Calculated properties

| Crystal | Space group | Case | Method | Remark | Result |
|---|---|---|---|---|---|
| TbCd₃ | P6₃/mmc, #194 | - | DFT-r2SCAN | - | reflectance at 450 nm 55 %; reflectance at 550 nm 60 %; reflectance at 633 nm 63 %; reflectance at 650 nm 64 % |
| tetragonal CsN₃ (100) with a hexagonal Nb₃S₄ (112̄0) overlayer | - | - | r²SCAN+rVV10 | - | shortest film–substrate distance 2.16 Å; interfacial dipole shift 1.13 eV |
| MgZn₇O₈ | P3m1, #156 | cerium substitutional on zinc (CeZn), on the 1b lattice site, (x, y, z) = (1/3, 2/3, 0.5) | r²SCAN with HSE06 band edges | further charges may be stable | charge-state transition level (+/2+) referenced to the VBM 1.71 eV; charge-state transition level (+/2+) under the CBM 1.10 eV |
| Sr4SnS5 | I4 | - | r²SCAN+rVV10 | - | rms vibrational amplitude of strontium along a single axis at T = 0 K 0.043 Å; rms vibrational amplitude of tin along a single axis at T = 0 K 0.046 Å; rms vibrational amplitude of sulfur along a single axis at T = 0 K 0.055 Å |
| YMn5Al7 | Cm | - | DFT-r2SCAN | - | total magnetic moment per atom 0.00 μB/atom |
| Co alloyed with B (T = 700 K) | - | - | DFT-r2SCAN | - | grain-boundary segregation free energy ΔG_seg -2.164 eV; E_seg at the most stable site -2.211 eV; misfit volume ΔV 5.917 Å^3 |
| GdInO₂ | C2/c, #15 | - | DFT-r2SCAN | - | V/N 17.0 Å3/atom |
| Sc₂FeIr₅B₂ | P4/mbm, #127 | - | DFT-r2SCAN | - | formation energy from the elements -0.81 eV per atom |
| AgGa3Al4 | Imm2 | - | DFT-r2SCAN | - | n(Al 3p) per atom summed over filled states 2.0; normalized first moment of the occupied Al 3p projected density of states about E_F -4.38 eV |
| Mg8Mn3O11 | R-3m | - | r²SCAN+U | - | E_hull 14 meV/atom; theoretical density 4.14 g cm⁻³ |
| C₁₃H₁₁CuN₃O₆ | P1̄, #2 | - | r²SCAN+rVV10 shifted to the HSE06 gap | - | long-wavelength refractive index 1.81; optical dielectric constant 3.26; refractive index at 589 nm 1.86; birefringence Δn at long wavelengths 0.497; optical anisotropy Δn (589 nm) 0.557; ν_d 22 |
| NaCl5 | Cm | - | r²SCAN+rVV10 | - | E_hull 76 meV/atom; atomisation energy per atom 2.06 eV per atom; theoretical density 2.09 g cm⁻³ |
| Zr₁₀Pb₃B₁₆ | P3m1, #156 | - | DFT-r2SCAN | - | elongation of the Wulff polyhedron 1; surface area fraction of the dominant form on the equilibrium crystal shape 87 %; Wulff-shape surface energy Σγ_hkl A_hkl/ΣA_hkl 0.48 J/m^2 |
| RuSeS | Pmn21 | - | DFT-r2SCAN | - | ∂E_g/∂p 3.7 meV/GPa; theoretical derivative of the band gap with respect to ln V -0.56 eV; theoretical volume deformation potential of the minimum direct band gap -1.17 eV; incompressibility K 154 GPa |
| LaGaAl3 | I4mm | - | DFT-r2SCAN | - | incompressibility 76 GPa |
| Ca₂SnTcO₆ | P2₁/c, #14 | - | DFT-HSE06 | - | theoretical energy gap 2.73 eV |
| YMgHg2 | Fm-3m | - | DFT-r2SCAN | - | abs. cross section per particle volume (small sphere in water, 400–700 nm) 17 μm²/μm³; abs. cross section per particle volume (small sphere in water, 700–1350 nm) 4.3 μm²/μm³ |
| cesium niobate (CsNbO₃) | P2₁/c, #14 | - | DFT-r2SCAN | - | optical dielectric constant 3.39; lattice contribution to the permittivity ε_latt 9.18; refractive index 1.84; double refraction 0.138; sub-bandgap reflectance 0.088; α_el 10.1 Å³ per formula unit |
| La₂PdCuGe₄ | Amm2, #38 | - | DFT-r2SCAN | - | elastic tensor component C44 54.9 GPa; elastic tensor component C55 55.9 GPa; elastic tensor component C66 45.1 GPa |
| Cs2Ag2ZrS4 | C222 | - | r²SCAN+rVV10 | - | DOS-weighted average of E − E_VBM over occupied S 3p states -2.13 eV |
| chalcopyrite silver gallium sulfide | - | gallium interstitial (Gaᵢ), in the growth regime where the defect forms most readily | r²SCAN with HSE06 band edges | further charges may be stable | formation energy at the VBM for charge state +2 0.63 eV; formation energy at the VBM for charge state +1 1.17 eV; formation energy at the VBM for charge state 0 3.39 eV |
| KHf₂PbO₆ | C2/c, #15 | - | DFT-r2SCAN | doubtful | formation energy from the elements -2.74 eV per atom |
| AgPuF₅ | C2/c, #15 | - | DFT-r2SCAN | - | effective density of states in the valence band at 300 K 3.6e+20 cm^-3; splitting between the top valence band and the next same-spin band 0.00 eV; energy separation between the spin-up and spin-down valence-band maxima 0.17 eV |
| Zr₄In₂BN | P3̄m1, #164 | - | DFT-r2SCAN | - | magnitude of the B quadrupole coupling constant 0.183 MHz; highest NQR transition frequency for B 0.092 MHz; N-site V_zz -0.59 ×10²¹ V/m²; quadrupole asymmetry parameter for nitrogen 0.00; magnitude of the N quadrupole coupling constant 0.290 MHz; highest NQR transition frequency for N 0.218 MHz |